According to DD-RSH-CAM, interstitial La in La3GaO6 in Cmc21 (remark: further charges may be stable) has a (+1/+3) thermodynamic transition level above the valence band edge of 4.07 eV and a (+1/+3) thermodynamic transition level below the conduction band edge of 2.67 eV.

According to r2SCAN+D3(BJ), C2H3HgClN in P21/m, monoclinic (remark: without LO-TO splitting) has a maximum zone-center phonon frequency (no LO-TO splitting) of 3129 cm^-1.